First-principles data

1. B3 Cr1 O9 Sr3 (space group R3̄): r²SCAN+U 1D u_rms(Sr) at 298 K 0.079 Å, 1D u_rms(Cr) at 298 K 0.063 Å, 1D u_rms(B) at 298 K 0.073 Å, 1D u_rms(O) at 298 K 0.084 Å
2. TaNiGa (space group F-43m): DFT (r2SCAN) 1D u_rms(Ta) at 298 K 0.056 Å, 1D u_rms(Ni) at 298 K 0.059 Å, 1D u_rms(Ga) at 298 K 0.063 Å
3. Au1 Cs3 Si4 (space group Pmmn): DFT (r2SCAN) 1D u_rms(Cs) at 298 K 0.188 Å, 1D u_rms(Au) at 298 K 0.131 Å, 1D u_rms(Si) at 298 K 0.143 Å
4. La2 O3 (space group R3̄c): DFT (r2SCAN) 1D u_rms(La) at 298 K 0.078 Å, 1D u_rms(O) at 298 K 0.099 Å
5. γ-Zn₃(PO₄)₂: DFT (r2SCAN) 1D u_rms(Zn) at 298 K 0.100 Å, 1D u_rms(P) at 298 K 0.080 Å, 1D u_rms(O) at 298 K 0.104 Å
6. Cu1 S8 Sc5 (space group F4̄3m): DFT (r2SCAN) 1D u_rms(Cu) at 298 K 0.118 Å, 1D u_rms(Sc) at 298 K 0.094 Å, 1D u_rms(S) at 298 K 0.093 Å
7. Eu1 H4 Mg1 (space group Cmc2₁): DFT (r2SCAN) 1D u_rms(Eu) at 298 K 0.111 Å, 1D u_rms(Mg) at 298 K 0.098 Å, 1D u_rms(H) at 298 K 0.173 Å
8. Br1 In5 S5 (space group Pmn2₁): DFT (r2SCAN) 1D u_rms(In) at 298 K 0.145 Å, 1D u_rms(S) at 298 K 0.114 Å, 1D u_rms(Br) at 298 K 0.127 Å
9. clinopyroxene CaCoSi₂O₆: r²SCAN+U 1D u_rms(Ca) at 298 K 0.086 Å, 1D u_rms(Co) at 298 K 0.070 Å, 1D u_rms(Si) at 298 K 0.062 Å, 1D u_rms(O) at 298 K 0.080 Å
10. rock salt GaTe: DFT (r2SCAN) 1D u_rms(Ga) at 298 K 0.130 Å, 1D u_rms(Te) at 298 K 0.108 Å
11. Mn2 Sb2 Sr1 (space group P3̄m1): r²SCAN+rVV10 1D u_rms(Sr) at 298 K 0.105 Å, 1D u_rms(Mn) at 298 K 0.108 Å, 1D u_rms(Sb) at 298 K 0.099 Å
12. Cd1 Mn7 O12 (space group Im3̄): r²SCAN+U 1D u_rms(Cd) at 298 K 0.114 Å, 1D u_rms(Mn) at 298 K 0.075 Å, 1D u_rms(O) at 298 K 0.096 Å
13. B6 Ba2 Cd1 O12 (space group R3̄): DFT (r2SCAN) 1D u_rms(Ba) at 298 K 0.098 Å, 1D u_rms(Cd) at 298 K 0.093 Å, 1D u_rms(B) at 298 K 0.097 Å, 1D u_rms(O) at 298 K 0.114 Å
14. Co1 O8 Se2 Sr1 (space group R3̄): r²SCAN+U 1D u_rms(Sr) at 298 K 0.126 Å, 1D u_rms(Co) at 298 K 0.087 Å, 1D u_rms(Se) at 298 K 0.081 Å, 1D u_rms(O) at 298 K 0.109 Å
15. Ga2 Yb1 (space group P6₃/mmc): DFT (r2SCAN) 1D u_rms(Yb) at 298 K 0.089 Å, 1D u_rms(Ga) at 298 K 0.091 Å
16. Si3 Y5 (space group P6₃/mcm): DFT (r2SCAN) 1D u_rms(Y) at 298 K 0.088 Å, 1D u_rms(Si) at 298 K 0.090 Å